Simulation summary

We ran r2SCAN+U on SrCo(PO<sub>4</sub>)<sub>2</sub> in P-1 and found that its antiferromagnetic transition temperature is 4.8 K, its mean-field ordering temperature is 34 K, its Weiss temperature is -34 K, its bandwidth of spin-wave excitations is 4.5 meV and its speed of the fastest magnons is 2.5 km s⁻¹.
When V<sub>2</sub>CuGa in P4/mmm is calculated with r²SCAN (remark: The state that began with all its spins parallel has lost its moments, and lies 128 meV per spin above this order in r2SCAN, which is far less than parallel spins do in the model. So its spins don't follow the model, and none of these values can be relied on), the antiferromagnetic transition temperature is 1010 K, the mean-field ordering temperature is 1390 K, the Weiss temperature is -1150 K, the bandwidth of spin-wave excitations is 533 meV, the speed of the fastest magnons is 130 km s⁻¹ and the lowest magnon propagation speed is 95 km s⁻¹.
We ran r2SCAN+U+rVV10 on In<sub>4</sub>VCl<sub>6</sub> in P4/mnc and found that its antiferromagnetic transition temperature is 1.7 K, its mean-field ordering temperature is 2.4 K, its Weiss temperature is -4.7 K, its bandwidth of spin-wave excitations is 0.54 meV, its speed of the fastest magnons is 0.36 km s⁻¹ and its lowest magnon propagation speed is 0.27 km s⁻¹.
When NaCrGeS<sub>3</sub> in P2<sub>1</sub>/m is calculated with r2SCAN+rVV10, the antiferromagnetic transition temperature is 52 K, the mean-field ordering temperature is 136 K, the Weiss temperature is 20 K, the bandwidth of spin-wave excitations is 34 meV and the speed of the fastest magnons is 7.0 km s⁻¹.